Simulation summary

Q: What does r2SCAN+rVV10 give for RuOClF2 (P42/mnm, no. 136)?
A: The total magnetic moment per formula unit is 0.00 μ_B.

Task: estimate the r2SCAN+rVV10 result for Ba3Li4As4 (Immm, no. 71).
Answer: total magnetic moment per formula unit 0.00 μ_B

Task: estimate the r2SCAN result for tricalcium aluminate (P21, no. 4).
Answer: total magnetic moment per formula unit 0.00 μ_B

Task: estimate the r2SCAN result for calcium carbide (I4/mmm, no. 139).
Answer: total magnetic moment per formula unit 0.00 μ_B

Q: What does PBE+U give for Al5Ni3Eu2 (Ibam, no. 72)?
A: The total magnetic moment per formula unit is 0.00 μ_B.

Q: What does HSE06+D3 give for Mn16O48AtCl15 (Pm, no. 6)?
A: The total magnetic moment per formula unit is 0.00 μ_B.

Task: estimate the HSE12s result for NiCo3Al2 (P4/mmm) (remark: doubtful: the cell isn't fully relaxed; another spin order may be lower).
Answer: total magnetic moment per formula unit 6.44 μ_B

Q: What does r2SCAN give for TiWN2 (R3m)?
A: The total magnetic moment per formula unit is 0.00 μ_B.

Task: estimate the r2SCAN result for AuPt4Fe5 (P4/mmm, no. 123) (remark: the magnetic order is undecided).
Answer: total magnetic moment per formula unit 17.41 μ_B

Task: estimate the r2SCAN+rVV10 result for SnSr3Te4 (R3m, no. 160).
Answer: total magnetic moment per formula unit 0.00 μ_B

Q: What does r2SCAN give for Mn2NdSi2 (I4/mmm, no. 139) (remark: 4f moments left out)?
A: The total magnetic moment per formula unit is 0.00 μ_B.

Q: What does r2SCAN+rVV10 give for Cu2PdSn (F-43m)?
A: The total magnetic moment per formula unit is 0.00 μ_B.